First-principles data

Hf2In3 (P4/m) by r2SCAN -> unscreened intraband plasma energy 3.69 eV, smallest principal Drude plasma energy ħω_p 2.97 eV, lowest volume plasmon energy Ep 13.40 eV, percentage of solar radiation absorbed by an opaque slab 44 %, VLT (10 nm film) 20 %, energy width ΔE of the hyperbolic window 0.00 eV
SrMgSF2 (P4mm) by r2SCAN -> elastic modulus c11 134 GPa, elastic modulus c12 46.4 GPa, elastic modulus c13 54.4 GPa, elastic modulus c33 59.4 GPa, elastic modulus c44 25.3 GPa, elastic modulus c66 58.4 GPa
CeAc2NiO6 (C2/m) by r²SCAN+U -> net magnetic moment μ 0.00 μ_B/atom
CsIF4 (I4/mcm) by r2SCAN -> Cs 5p orbital occupancy per atom 6.0, occupied Cs 5p band center relative to the valence band maximum -6.05 eV, I 5p orbital occupancy per atom 3.0, occupied I 5p band center relative to the valence band maximum -3.06 eV, F 2p orbital occupancy per atom 5.5, occupied F 2p band center relative to the valence band maximum -3.55 eV